compound	symmetry	functional	HSE06 band gap reduction on ferromagnetic spin alignment [eV]	HSE06 electronic gap with all magnetic moments aligned parallel [eV]
Cl2 Mn1	Pnnm, No. 58	HSE06	0.48	4.30
Cr1 K1 O2	R-3m, No. 166	HSE06	0.73	4.06
Cr1 O4 Ta1	Cmmm, No. 65	HSE06	0.44	2.24